Simulation summary

NaV(HPO4)2 (C2/c, No. 15) was studied in r2SCAN+U, where its electron density of states mass equals 16 m_e, its effective density of conduction states at 300 K equals 1.6e+21 per cm³, its distance to the next conduction band of its spin equals 0.00 eV, its hole mass equals 19 m_e, its hole density of states mass equals 14 m_e and its effective density of valence states at 300 K equals 1.3e+21 per cm³.
monoclinic TcO2 was studied in r2SCAN meta-GGA, where its electron density of states mass equals 6.2 m_e, its effective density of conduction states at 300 K equals 3.9e+20 per cm³, its distance to the next conduction band of its spin equals 0.00 eV, its hole mass equals 2.1 m_e, its hole density of states mass equals 4.4 m_e and its effective density of valence states at 300 K equals 2.3e+20 per cm³.
Within r2SCAN meta-GGA, NaNF (P2_1/c, No. 14) is found to have an electron density of states mass of 5.3 m_e, an effective density of conduction states at 300 K of 3e+20 per cm³, a distance to the next conduction band of 0.41 eV, a hole mass of 5.3 m_e, a hole density of states mass of 9.1 m_e and an effective density of valence states at 300 K of 6.9e+20 per cm³.
La2(SeO4)3 (C2/c, No. 15) was studied in r2SCAN meta-GGA, where its electron density of states mass equals 1.4 m_e, its effective density of conduction states at 300 K equals 4.4e+19 per cm³, its distance to the next conduction band equals 0.13 eV, its hole mass equals 14 m_e, its hole density of states mass equals 14 m_e and its effective density of valence states at 300 K equals 1.3e+21 per cm³.
TiOF2 (P4/mmm, No. 123) was studied in r2SCAN meta-GGA, where its electron density of states mass equals 3.4 m_e, its effective density of conduction states at 300 K equals 1.6e+20 per cm³, its distance to the next conduction band equals 0.12 eV, its hole mass equals 1.0 m_e, its hole density of states mass equals 6.3 m_e and its effective density of valence states at 300 K equals 3.9e+20 per cm³.
Within r2SCAN+U, Ba3FeNb2O9 (C2/m, No. 12) is found to have an electron density of states mass of 1.0 m_e, an effective density of conduction states at 300 K of 2.5e+19 per cm³, a distance to the next conduction band of its spin of 0.09 eV, a hole mass of 7.1 m_e, a hole density of states mass of 9.8 m_e and an effective density of valence states at 300 K of 7.8e+20 per cm³.
Within r2SCAN+rVV10, C21H16NOP (P-1, No. 2) is found to have an electron density of states mass of 11 m_e, an effective density of conduction states at 300 K of 9.2e+20 per cm³, a distance to the next conduction band of 0.08 eV, a hole mass of 9.7 m_e, a hole density of states mass of 7.2 m_e and an effective density of valence states at 300 K of 4.8e+20 per cm³.
C15H13ClN2O3 (P-1, No. 2) was studied in r2SCAN+rVV10, where its electron density of states mass equals 2.6 m_e, its effective density of conduction states at 300 K equals 1e+20 per cm³, its distance to the next conduction band equals 0.24 eV, its hole mass equals 3.5 m_e, its hole density of states mass equals 2.9 m_e and its effective density of valence states at 300 K equals 1.3e+20 per cm³.
LaWN3 (C2/c) was studied in r2SCAN meta-GGA, where its electron density of states mass equals 3.8 m_e, its effective density of conduction states at 300 K equals 1.8e+20 per cm³, its distance to the next conduction band equals 0.09 eV, its hole mass equals 2.7 m_e, its hole density of states mass equals 6.4 m_e and its effective density of valence states at 300 K equals 4.1e+20 per cm³.
Within r2SCAN+U, NdMn2O5 (Pbam) is found to have an electron density of states mass of 5.2 m_e, an effective density of conduction states at 300 K of 3e+20 per cm³, a distance to the next conduction band of its spin of 0.00 eV, a hole mass of 7.2 m_e, a hole density of states mass of 7.2 m_e and an effective density of valence states at 300 K of 4.9e+20 per cm³.
Fe3(SO4)2(OH)5·2H2O (P1) was studied in r2SCAN+U+rVV10, where its electron density of states mass equals 20 m_e, its effective density of conduction states at 300 K equals 2.3e+21 per cm³, its distance to the next conduction band of its spin equals 0.08 eV, its hole mass equals 6.3 m_e, its hole mass within layers equals 4.8 m_e and its hole density of states mass equals 5.1 m_e.
LiMn2(P2O7)2 (P1, No. 1) was studied in r2SCAN+U, where its electron density of states mass equals 2.8 m_e, its effective density of conduction states at 300 K equals 1.2e+20 per cm³, its distance to the next conduction band of its spin equals 0.44 eV, its distance to the conduction bottom of the other spin equals 1.67 eV, its hole mass equals 4.3 m_e and its hole density of states mass equals 3.4 m_e.
Within r2SCAN+rVV10, CeYSe3 (Cmcm) is found to have an electron density of states mass of 0.41 m_e, an effective density of conduction states at 300 K of 6.6e+18 per cm³, a distance to the next conduction band of its spin of 0.46 eV, a distance to the conduction bottom of the other spin of 0.11 eV, a hole mass of 9.7 m_e and a hole density of states mass of 4.6 m_e.
Within r2SCAN+U, Li5MoO5 (C2/m, No. 12) is found to have an electron density of states mass of 3.8 m_e, an effective density of conduction states at 300 K of 1.8e+20 per cm³, a distance to the next conduction band of its spin of 0.44 eV, a hole mass of 10 m_e, a hole density of states mass of 15 m_e and an effective density of valence states at 300 K of 1.5e+21 per cm³.
MgInAlF6 (P312, No. 149) was studied in r2SCAN meta-GGA, where its electron density of states mass equals 2.0 m_e, its effective density of conduction states at 300 K equals 7.3e+19 per cm³, its distance to the next conduction band equals 1.36 eV, its hole mass equals 1.8 m_e, its hole density of states mass equals 2.7 m_e and its effective density of valence states at 300 K equals 1.1e+20 per cm³.
CoSbO2Br (P21/m) was studied in r2SCAN+U+rVV10, where its electron density of states mass equals 11 m_e, its effective density of conduction states at 300 K equals 9.2e+20 per cm³, its distance to the next conduction band of its spin equals 0.00 eV, its hole mass equals 1.1 m_e, its hole density of states mass equals 1.5 m_e and its effective density of valence states at 300 K equals 4.7e+19 per cm³.
Sr2NpZrO6 (C2/m, No. 12) was studied in r2SCAN meta-GGA, where its electron density of states mass equals 32 m_e, its effective density of conduction states at 300 K equals 4.5e+21 per cm³, its distance to the next conduction band of its spin equals 0.13 eV, its hole mass equals 19 m_e, its hole density of states mass equals 18 m_e and its effective density of valence states at 300 K equals 1.9e+21 per cm³.
RbPa2Br8 (P-1) was studied in r2SCAN+rVV10, where its electron density of states mass equals 3.0 m_e, its effective density of conduction states at 300 K equals 1.3e+20 per cm³, its distance to the next conduction band of its spin equals 0.32 eV, its distance to the conduction bottom of the other spin equals 1.02 eV, its hole mass equals 5.6 m_e and its hole density of states mass equals 5.6 m_e.
Rb4SiSe4 (P42/nmc) was studied in r2SCAN+rVV10, where its electron density of states mass equals 0.34 m_e, its effective density of conduction states at 300 K equals 5e+18 per cm³, its distance to the next conduction band equals 0.33 eV, its hole mass equals 8.4 m_e, its hole density of states mass equals 10 m_e and its effective density of valence states at 300 K equals 8.4e+20 per cm³.
Within r2SCAN+U, Fr3MoF6 (Fm-3m) is found to have an electron density of states mass of 0.25 m_e, an effective density of conduction states at 300 K of 3.2e+18 per cm³, a distance to the next conduction band of its spin of 1.52 eV, a distance to the conduction bottom of the other spin of 0.11 eV, a hole mass of 45 m_e and a hole density of states mass of 35 m_e.
Tl2Cd(CO3)2 (R-3m) was studied in r2SCAN+rVV10, where its electron density of states mass equals 0.68 m_e, its effective density of conduction states at 300 K equals 1.4e+19 per cm³, its distance to the next conduction band equals 1.22 eV, its hole mass equals 2.7 m_e, its hole density of states mass equals 5.0 m_e and its effective density of valence states at 300 K equals 2.8e+20 per cm³.
ZnSnSi2O6 (C2/c, No. 15) was studied in r2SCAN meta-GGA, where its electron density of states mass equals 3.0 m_e, its effective density of conduction states at 300 K equals 1.3e+20 per cm³, its distance to the next conduction band equals 0.16 eV, its hole mass equals 5.3 m_e, its hole density of states mass equals 5.6 m_e and its effective density of valence states at 300 K equals 3.3e+20 per cm³.
Within r2SCAN meta-GGA, Cs2(PF6)F2 (C2/m, No. 12) is found to have an electron density of states mass of 20 m_e, an effective density of conduction states at 300 K of 2.3e+21 per cm³, a distance to the next conduction band of its spin of 4.52 eV, a distance to the conduction bottom of the other spin of 4.50 eV, a hole density of states mass of 24 m_e and an effective density of valence states at 300 K of 2.9e+21 per cm³.
CsSrH2F (P4/mmm, No. 123) was studied in r2SCAN meta-GGA, where its electron density of states mass equals 0.47 m_e, its effective density of conduction states at 300 K equals 8e+18 per cm³, its distance to the next conduction band equals 1.43 eV, its hole mass equals 1.0 m_e, its hole density of states mass equals 1.9 m_e and its effective density of valence states at 300 K equals 6.5e+19 per cm³.
Within r2SCAN meta-GGA, TlCuMnS2 (I-4m2, No. 119) is found to have an electron density of states mass of 0.40 m_e, an effective density of conduction states at 300 K of 6.4e+18 per cm³, a distance to the next conduction band of its spin of 0.19 eV, a hole mass of 1.6 m_e, a hole density of states mass of 3.8 m_e and an effective density of valence states at 300 K of 1.9e+20 per cm³.
Gd(CN2)Cl (P21/m) was studied in r2SCAN meta-GGA, where its electron density of states mass equals 46 m_e, its effective density of conduction states at 300 K equals 7.8e+21 per cm³, its distance to the next conduction band of its spin equals 0.00 eV, its hole mass equals 2.7 m_e, its hole density of states mass equals 5.2 m_e and its effective density of valence states at 300 K equals 3e+20 per cm³.
Within r2SCAN meta-GGA, Ag2HfF6 (P2_1/c, No. 14) is found to have an electron density of states mass of 0.59 m_e, an effective density of conduction states at 300 K of 1.1e+19 per cm³, a distance to the next conduction band of 1.69 eV, a hole mass of 14 m_e, a hole density of states mass of 17 m_e and an effective density of valence states at 300 K of 1.8e+21 per cm³.
Within r2SCAN+rVV10, Sr2ScGaSe5 (Cmc21) is found to have an electron density of states mass of 0.47 m_e, an effective density of conduction states at 300 K of 8e+18 per cm³, a distance to the next conduction band of 0.09 eV, a hole mass of 1.2 m_e, a hole density of states mass of 1.5 m_e and an effective density of valence states at 300 K of 4.6e+19 per cm³.
LiNpF5 (C2/c) was studied in r2SCAN meta-GGA, where its electron density of states mass equals 46 m_e, its effective density of conduction states at 300 K equals 7.9e+21 per cm³, its distance to the next conduction band of its spin equals 0.02 eV, its hole density of states mass equals 44 m_e, its effective density of valence states at 300 K equals 7.3e+21 per cm³ and its distance to the next valence band of its spin equals 0.16 eV.
LiSr2SiO4F (P2_1/m, No. 11) was studied in r2SCAN meta-GGA, where its electron density of states mass equals 0.49 m_e, its effective density of conduction states at 300 K equals 8.5e+18 per cm³, its distance to the next conduction band equals 0.70 eV, its hole mass equals 2.4 m_e, its hole density of states mass equals 4.9 m_e and its effective density of valence states at 300 K equals 2.7e+20 per cm³.
C8HF7N2 (P3_2, No. 145) was studied in r2SCAN+rVV10, where its electron density of states mass equals 11 m_e, its effective density of conduction states at 300 K equals 9.4e+20 per cm³, its distance to the next conduction band equals 0.00 eV, its hole mass equals 18 m_e, its hole density of states mass equals 13 m_e and its effective density of valence states at 300 K equals 1.2e+21 per cm³.
W2MoSe6 (P3m1) was studied in r2SCAN+rVV10, where its electron density of states mass equals 2.6 m_e, its effective density of conduction states at 300 K equals 1.1e+20 per cm³, its distance to the next conduction band equals 0.17 eV, its hole mass equals 1.2 m_e, its hole density of states mass equals 1.1 m_e and its effective density of valence states at 300 K equals 2.8e+19 per cm³.